DFT results

rev-vdW-DF2 predicts that ordered In0.375Ga0.625Se0.625S0.375 (P3m1, No. 156) (-1.5% biaxial strain in the (0001) plane) has an electron effective mass of 0.12 electron masses.
r²SCAN+rVV10 predicts that CrB-type NiB(010) grown on cubic CdS(100) (remark: this method failed a lab check: work of separation) has a work of separation of 1.50 J/m².